{"formula": "P1 Rh1 Y1", "sg": "P2₁3, cubic", "xc": "r2SCAN", "shear modulus [GPa]": 42.4, "Young's modulus [GPa]": 115, "Poisson ratio": 0.36, "density [g/cm³]": 6.50, "hydrostatic bulk modulus [GPa]": 133, "universal anisotropy index": 0.48}
{"formula": "Cu6 Hf1 Sc1", "sg": "Pmm2, orthorhombic", "xc": "r2SCAN", "nearest neighbours (Cu–Cu) [Å]": 2.51, "nearest neighbours (Hf–Cu) [Å]": 2.67, "nearest neighbours (Sc–Cu) [Å]": 2.67}
{"formula": "As1 Bi1 Cd1 Sr2", "sg": "Cmc2₁, orthorhombic", "xc": "r2SCAN+rVV10 shifted to the HSE06 gap", "refractive index at long wavelengths": 3.28, "electronic permittivity": 10.8, "refractive index at 589 nm": 3.98, "birefringence at long wavelengths": 0.139, "birefringence at 589 nm": 0.357, "onset of direct absorption at 1 per μm [eV]": 1.02}
{"formula": "chalcopyrite BeSiSb₂", "xc": "HSEsol", "energy of formation [eV/atom]": 0.02}